DFT results

## Cu₆FeO₈ (Fm-3m, No. 225)
r²SCAN+U results
iron site moment: 4.08 μ_B

## PrZn₃ (Pnma, No. 62)
DFT-r2SCAN results
orbital-resolved DOS at EF for Pr 5d (eV⁻¹ per Pr atom): 1.30
orbital-resolved DOS at EF for Zn 3d (eV⁻¹ per Zn atom): 0.011

## Im-3m Nb (110)/Pm-3m ScPt (110)
r²SCAN+rVV10 results
work per unit area to separate the interface into two free surfaces: 3.67 J/m^2
d_min (film–substrate): 2.80 Å
interfacial contact potential: 1.04 eV

## Ba₂Sr₃Pd₂ (C2/m, No. 12)
DFT-r2SCAN results
mean interband ε″ (800–2500 nm): 28

## Fe₃IrSi₄ (R3, No. 146)
DFT-r2SCAN results
enthalpy of formation: -0.36 eV/atom

## Li3Cu2F7 (Cmc21)
DFT-r2SCAN results
mh* along c: 18 m0
b-axis hole effective mass: 20 m0

## Ni₈RuTe₈ (Fm-3m, No. 225)
DFT-HSE06 results
calculated band gap: 0.00 eV

## PdSiSeS2 (C2/m), at 600 K
r²SCAN+rVV10 results
phonon thermal conductivity in the a direction inside one 100 nm grain: 0.56 W m-1 K-1
single-grain lattice thermal conductivity κl (b axis, 100 nm grain): 12 W m-1 K-1
intragranular κ_lat along the c axis (grain size 100 nm): 0.57 W m-1 K-1

## scheelite-type strontium chromate(VI), P_{Cr} center, in the growth that favours it most
r²SCAN with HSE06 band edges results
remark: further charges may be stable
defect formation energy at the valence band maximum (q = 0): 1.31 eV
defect formation energy at the valence band maximum (q = -1): 3.26 eV

## RuP₃O₉ (P-1, No. 2)
DFT-r2SCAN results
maximum phonon frequency: 1285 cm⁻¹
highest LO phonon frequency at Γ: 1272 cm⁻¹
DOS-weighted average phonon frequency ωav: 542 cm⁻¹
Debye temperature ΘD based on the mean phonon frequency ⟨ω⟩: 1039 K
width of the widest forbidden frequency range between phonon bands: 121 cm⁻¹
vibrational zero-point energy: 100.8 meV/atom

## Ba4YRu3O12 (Cm)
DFT-r2SCAN results
paramagnetic Curie–Weiss temperature: -352 K

## Na₄CoO₄ (P-1, No. 2)
r²SCAN+U results
energy above the hull (EAH): 0.0 meV/atom
mass per unit volume: 2.94 g/cm³
expt.: density = 2.87 g/cm³ (triclinic, directly measured, not X-ray density)

## Na₃Tm₂InSe₆ (C2/m, No. 12), Sn_{In} center, in the growth that favours it most
r²SCAN+rVV10 with HSE06 band edges results
defect formation energy E^f for a mid-gap Fermi level: 0.11 eV

## polar orthorhombic hafnium dioxide (Pca2₁, No. 29), Mo_{Hf} center
r²SCAN with HSE06 band edges results
emission FWHM at 300 K for electron capture in charge state +1: 0.66 eV

## Hf₃NiAu₂Zn₃ (P-62m, No. 189)
DFT-r2SCAN results
interband part of Im ε(ω) at a photon energy of 3 eV: 12
interband part of Im ε(ω) at a photon energy of 5 eV: 9.7

## NH₄(HF)₃F (R3c, No. 161)
r²SCAN+rVV10 results
main component Vzz of the EFG tensor at N: 0.049 ×10²¹ V/m²
EFG asymmetry parameter η at the N site: 0.00
magnitude of e²qQ/h at the N site: 0.024 MHz
highest NQR transition frequency for N: 0.018 MHz

## BaCaGa₄O₈ (Imm2, No. 44)
GW (G0W0@r²SCAN) results
calculated band gap: 5.81 eV

## Y₁₆Bi₁₅VO₄₈ (P1, No. 1)
DFT-r2SCAN results
enthalpy of formation: -2.56 eV/atom

## Cs2SN2 (R-3m)
DFT (LDA) results
softest optical mode frequency at q = 0 (negative if unstable): 69.68 cm⁻¹

## Co₃Ni₂ (P-3m1, No. 164)
DFT-PBEsol results
cell volume per atom: 10.4 Å3/atom

## HfZn₃(310) surface (Cmcm, No. 63)
DFT-r2SCAN results
surface formation energy: 1.48 J/m^2

## K₂Al₂O₃F₂ (C2/m, No. 12)
DFT-r2SCAN results
cell volume per atom: 15.5 Å3/atom

## KNaUBr6 (P-31c)
r²SCAN+U results
energy separation between the spin-up and spin-down valence band maxima: 0.84 eV
E_CBM(opposite spin) − E_CBM: 1.00 eV

## YZr₂N₃ (P-3m1, No. 164)
DFT-r2SCAN results
bulk resistivity at room temperature: 19.1 μΩ-cm

## bismuth orthophosphate (P2₁/m, No. 11), at 600 K
DFT-r2SCAN results
frequency ω at which the normalized cumulative κL of 100 nm grains reaches 50%: 61 cm⁻¹
frequency ω at which the normalized cumulative κL of 100 nm grains reaches 90%: 530 cm⁻¹

## Ta₄C₂SbP (P-6m2, No. 187)
DFT-r2SCAN results
mean interband ε″ (800–2500 nm): 36

## W₂HfSi₂C₅ (P3m1, No. 156)
PET-MAD-S 1.6 (machine-learned potential) results
softest optical mode frequency at q = 0 (negative if unstable): 57.68 cm⁻¹

## CaGe(PO₄)₂(001) surface (C2/m, No. 12), top layer a half-occupied layer of Ca, then O
DFT-r2SCAN results
surface formation energy: 0.88 J/m^2

## CdZn₃Se₂Te₂ (Cm, No. 8), +2.4% biaxial strain in the (001) plane
AM05 results
calculated direct band gap: 0.442 eV

## Ba₃Ta₂Se₈ (P2, No. 3)
r²SCAN+rVV10 results
conduction-band effective mass: 0.50 m0

## Ti₃Pd₂(110) surface (P4/mmm, No. 123), 8.0 Å film
DFT-PBEsol results
surface formation energy: 2.05 J/m^2

## ZrSiSe–monolayer HfSe₂ interface
r²SCAN+rVV10 results
unrelaxed W_sep: 0.262 J/m^2
vertical separation dz at the interface: 3.362 Å
contact work function: 4.968 eV
vacuum level (VL) shift due to the added sheet: 0.107 eV